DFT results

Q: What does r2SCAN give for Hf2NbTl intermetallic in Cmcm, no. 63?
A: The bulk modulus is 122 GPa.

Q: What does rVV10 give for Cu2TeI6 in R-3?
A: The bulk modulus is 20 GPa.

Q: What does r²SCAN+U give for the nickel iron indium oxide NiFeInO4 in Pc, no. 7?
A: The bulk modulus is 169 GPa.

Q: What does r2SCAN give for CaIn2S4 in P4122?
A: The bulk modulus is 68 GPa.

Q: What does r²SCAN+rVV10 give for NaSn2O3(OH)3 in Cm, no. 8?
A: The bulk modulus is 89 GPa.

Task: estimate the r2SCAN result for Zr5AlPb2 intermetallic in I4/mcm, no. 140.
Answer: bulk modulus 107 GPa

Q: What does r2SCAN give for the cobalt chromium nitride CoCrN2 in R3m, no. 160?
A: The bulk modulus is 189 GPa.

Task: estimate the r2SCAN result for α-CdSO4 in Pmn21 (at 2 GPa).
Answer: bulk modulus 87 GPa

Task: estimate the r²SCAN+rVV10 result for the nickel iridium selenide NiIrSe4 in P2/m, no. 10.
Answer: bulk modulus 69 GPa

Task: estimate the r2SCAN result for the tungsten iron silicide WFeSi in F-43m, no. 216.
Answer: bulk modulus 251 GPa

Q: What does r²SCAN+rVV10 give for Bi4As2S3 in P-3m1, no. 164?
A: The bulk modulus is 39 GPa.

Task: estimate the r2SCAN result for the silver titanium fluoride AgTiF6 in P-1, no. 2.
Answer: bulk modulus 20 GPa

Q: What does r²SCAN+U give for the copper manganese oxide CuMn2O6 in P-31m, no. 162?
A: The bulk modulus is 165 GPa.

Task: estimate the r2SCAN result for Mn2CuAl3 in P4/mmm.
Answer: bulk modulus 110 GPa

Q: What does r2SCAN give for ordered Sr0.5Ca0.5F2 in P4/mmm, no. 123?
A: The bulk modulus is 81 GPa.

Task: estimate the r2SCAN result for the terbium rhodium antimonide TbRhSb in Pnma, no. 62.
Answer: bulk modulus 121 GPa